DFT results

Calculations on TiMo3Si2 in Fmm2 with DFT (r2SCAN) yield a volume of the unit cell (Z = 4) of 349.9 Å³ and a volume per atom of 14.58 Å³.
Calculations on AgZn2GaSe4 in I-4 with DFT (r2SCAN) yield a volume of the unit cell (16 atoms) of 380.3 Å³.
With DFT (PBE), we obtain for CsZn4As3 in P4/mmm a volume of the unit cell (8 atoms) of 192.8 Å³ and a volume per atom of 24.10 Å³.
With rev-vdW-DF2, we obtain for NaCl-type scandium phosphide a volume of the unit cell (8 atoms) of 148.6 Å³ and a volume per atom of 18.57 Å³.
Calculations on Hg4S3Se in P-4m2 with DFT (PBEsol) yield a volume of the unit cell of 210.8 Å³ and a number of formula units Z of 1.
Calculations on YNi in Pm-3m with DFT (r2SCAN) yield a volume of the unit cell of 38.18 Å³, a number of formula units Z of 1 and a volume per atom of 19.09 Å³.
With MACE-MPA-0 (machine-learned potential), we obtain for Ga5InP2As4 in R3 a volume of the unit cell (hexagonal axes) of 854.5 Å³ and a number of formula units Z of 3.
With PET-OMat-S (machine-learned potential), we obtain for MgZnSe2 in P3m1 a volume of the unit cell of 101.3 Å³ and a number of formula units Z of 1.